First-principles data

Compound & Symmetry & Method & Remark & Result \\
\hline
CuInSnTe3Se & P1 & PET-MAD-S 1.6+D3(BJ) (machine-learned potential) & - & unit-cell volume 215.0 Å³; number of atoms in the cell 7; volume per atom 30.71 Å³ \\
aluminum indium chromium oxide AlInCr$_2$O$_8$ & P$\bar{3}$m1, trigonal & DFT (r2SCAN) & - & unit cell volume 170.2 Å³; number of formula units Z 1 \\
B$_7$NAs$_6$ & I$\bar{4}$m2, tetragonal & DFT-PBEsol & - & conventional cell volume (Z = 2) 345.9 Å³; volume per atom 12.35 Å³ \\
mercury bismuth chloride Hg$_2$BiCl & R3m, rhombohedral & DFT-PBE & - & cell volume (hexagonal axes) 459.0 Å³; number of formula units Z 3; volume per atom 38.25 Å³ \\
CoNiPt$_2$ intermetallic & P$\bar{1}$, triclinic & hybrid DFT (HSE06) & - & unit-cell volume (Z = 2) 110.5 Å³ \\
Cs2HfF6 & P-3m1 & SCAN & - & unit-cell volume (9 atoms) 172.5 Å³ \\
rubidium calcium thorium telluride Rb$_2$CaThTe$_4$ & P2/m, monoclinic & DFT (r2SCAN) & - & volume of the unit cell 317.6 Å³; number of atoms in the cell 8 \\
FeSbTe & P2$_1$/c, monoclinic & r2SCAN+rVV10 & - & unit cell volume 241.4 Å³; number of formula units Z 4 \\
Ru3Se5F2 & Pca21 & r2SCAN+rVV10 & - & volume of the unit cell (Z = 8) 1354 Å³; volume per atom 16.93 Å³ \\
Au$_3$Cu$_2$ intermetallic & C2/m, monoclinic & DFT-PBEsol & - & unit-cell volume (Z = 2) 148.8 Å³ \\
AuBe5-type ZrNi$_5$ & - & RPBE & - & conventional cell volume 309.4 Å³; number of formula units Z 4 \\
Ta3TiC4 & Pm-3m & DFT-PBEsol & - & unit cell volume 85.68 Å³; number of atoms in the cell 8 \\
In$_3$AlAs$_2$P$_2$ & Pmm2, orthorhombic & HISS & - & volume of the conventional unit cell 200.8 Å³; number of formula units Z 1 \\
La2O3Te & Cc & r2SCAN+rVV10 & - & cell volume 465.1 Å³; number of formula units Z 4; volume per atom 19.38 Å³ \\
lithium indium sulfide LiInS$_2$ & Pmmm, orthorhombic & PET-OMAD-S (machine-learned potential) & - & volume of the unit cell (Z = 1) 95.02 Å³ \\
Hf2AlC MAX phase & P63/mmc & DFT (r2SCAN) & - & volume of the conventional unit cell (8 atoms) 132.4 Å³; volume per atom 16.54 Å³ \\
Mn$_4$O$_5$(OH)$_3$ & Pm, monoclinic & r2SCAN+U & - & conventional cell volume 140.1 Å³; number of formula units Z 1 \\
gold indium chromium sulfide AuInCr$_4$S$_8$ & F$\bar{4}$3m, cubic & DFT-PBEsol & - & unit-cell volume 1024 Å³; number of atoms in the cell 56 \\
Cs2ZnSn & Cmcm & DFT (r2SCAN) & - & volume of the unit cell (16 atoms) 706.1 Å³ \\
Zr$_4$Fe$_4$AlGa intermetallic & C2/m, monoclinic & WC & - & volume of the unit cell 314.8 Å³; number of atoms in the cell 20 \\
ZnB12O14(OH)10 & P2_1/c, No. 14 & DFT (LDA) & it relaxed far from the starting structure & conventional cell volume 790.5 Å³; number of atoms in the cell 94; volume per atom 8.410 Å³ \\
LaPdGa$_6$ intermetallic & P4/mmm, tetragonal & DFT-PBE & - & unit-cell volume 157.1 Å³; number of formula units Z 1 \\
Ir3Rh3Al2 & Pmmm & hybrid DFT (HSE06) & - & unit cell volume 109.6 Å³; number of atoms in the cell 8; volume per atom 13.70 Å³ \\
VMn2Al & Fm-3m & AM05 & doubtful & volume of the unit cell (16 atoms) 188.9 Å³ \\